| formula | space group | functional | result |
|---|---|---|---|
| niobium molybdenum silicide Nb$_2$MoSi$_2$ | P4/mbm, #127 | HSE06 hybrid DFT | unit-cell volume 151.4 Å³; number of atoms in the cell 10 |
| Zr$_4$Te$_5$S | C2/m, #12 | DFT (PBEsol) | unit-cell volume 505.1 Å³; number of atoms in the cell 20 |
| rubidium barium chloride RbBaCl$_3$ | R$\bar{3}$, #148 | PET-OMat-S (machine-learned potential) | unit-cell volume (hexagonal axes) 1233 Å³; number of formula units Z 6 |
| TcOCl2 | Immm | r²SCAN+rVV10 | unit-cell volume 148.0 Å³; number of formula units Z 2 |
| ZnNi$_5$ intermetallic | Cmmm, #65 | rVV10 | unit-cell volume (12 atoms) 136.9 Å³; volume per atom 11.41 Å³ |
| magnesium cadmium selenide MgCdSe$_2$ | P3m1, #156 | DFT (PBE) | unit-cell volume 227.1 Å³; number of formula units Z 2 |
| defect chalcopyrite ZnGa$_2$Se$_4$ | - | PET-OMAD-S (machine-learned potential) | unit-cell volume 329.2 Å³; number of atoms in the cell 14; volume per atom 23.52 Å³ |
| CsBiKrF$_6$ | F$\bar{4}$3m, #216 | r2SCAN meta-GGA | unit-cell volume 1000 Å³; number of atoms in the cell 36 |
| Sr2AlNbO6 | P4/mmm | DFT (PBE) | unit-cell volume 123.1 Å³; number of formula units Z 1 |
| magnesium zinc fluoride MgZnF$_4$ | I4$_1$md, #109 | PET-OMAD-S (machine-learned potential) | unit-cell volume 271.6 Å³; number of formula units Z 4 |
| fluorite-type CoSi$_2$ | Fm$\bar{3}$m, #225 | PET-MAD-S 1.6 (machine-learned potential) | unit-cell volume (12 atoms) 149.7 Å³; volume per atom 12.47 Å³ |
| Y3AgZn2 | P4/mmm | HISS | unit-cell volume (6 atoms) 140.7 Å³; volume per atom 23.45 Å³ |
| Ca4AlCo3O10 | Cm | r2SCAN meta-GGA | unit-cell volume 422.4 Å³; number of formula units Z 2 |
| GaAlIn2PAs3 | Pmm2 | HISS | unit-cell volume 195.3 Å³; number of formula units Z 1; volume per atom 24.41 Å³ |
| thortveitite-type In$_2$Ge$_2$O$_7$ | C2/m, #12 | DFT (PBEsol) | unit-cell volume (Z = 2) 286.5 Å³ |
| Ir$_2$Co$_5$Ni intermetallic | C2/m, #12 | DFT (PBEsol) | unit-cell volume 183.6 Å³; number of atoms in the cell 16; volume per atom 11.47 Å³ |
| Al$_5$InAsSb$_5$ | Cm, #8 | PET-OMAD-S (machine-learned potential) | unit-cell volume (Z = 2) 691.1 Å³ |
| calcium magnesium titanium oxide CaMgTi$_4$O$_8$ | Amm2, #38 | HISS | unit-cell volume 285.1 Å³; number of atoms in the cell 28 |
| Li$_2$GeSeTe | P2$_1$/m, #11 | r2SCAN meta-GGA | unit-cell volume 236.9 Å³; number of atoms in the cell 10 |
| barium palladium silicide BaPd$_5$Si | P4/mmm, #123 | r2SCAN meta-GGA | unit-cell volume (7 atoms) 125.2 Å³ |
| Ge$_3$Si | P$\bar{4}$m2, #115 | r²SCAN+rVV10 | unit-cell volume 87.40 Å³; number of atoms in the cell 4 |
| scandium indium nitride Sc$_4$InN$_5$ | I4/m, #87 | DFT (PBEsol) | unit-cell volume (20 atoms) 228.6 Å³ |
| rubidium sodium lithium sulfide Rb$_3$NaLi$_4$S$_4$ | P$\bar{4}$3m, #215 | DFT-LDA | unit-cell volume (12 atoms) 301.7 Å³; volume per atom 25.14 Å³ |
| CuSnBi intermetallic | R$\bar{3}$m, #166 | SevenNet-l3i5 (machine-learned potential) | unit-cell volume (hexagonal axes, Z = 6) 450.3 Å³; volume per atom 25.02 Å³ |
| calcium lanthanum palladium arsenide CaLaPd$_2$As$_2$ | P$\bar{3}$m1, #164 | DFT (PBEsol) | unit-cell volume 127.3 Å³; number of formula units Z 1 |
| CsBrI$_6$ | R$\bar{3}$m, #166 | DFT (PBEsol) | unit-cell volume (hexagonal axes, Z = 3) 1105 Å³ |
| BaCa$_2$Zn$_2$ intermetallic | Cmmm, #65 | DFT (PBEsol) | unit-cell volume (10 atoms) 317.8 Å³; volume per atom 31.78 Å³ |
| L12 TiAl$_3$ | Pm$\bar{3}$m, #221 | MS-B86bl | unit-cell volume (4 atoms) 63.20 Å³ |
| Hf$_2$SnC MAX phase | - | r2SCAN meta-GGA | unit-cell volume 138.6 Å³; number of formula units Z 2; volume per atom 17.32 Å³ |
| AgCu$_2$AsS$_4$ | Pmn2$_1$, #31 | HSE06+D3 | unit-cell volume 301.8 Å³; number of atoms in the cell 16 |
| Ca$_4$Ag intermetallic | I4/m, #87 | HSE06 hybrid DFT | unit-cell volume 367.7 Å³; number of formula units Z 2 |
| PdCu$_2$Zn$_2$ intermetallic | R$\bar{3}$m, #166 | optB88-vdW | unit-cell volume (hexagonal axes, 15 atoms) 206.2 Å³; volume per atom 13.75 Å³ |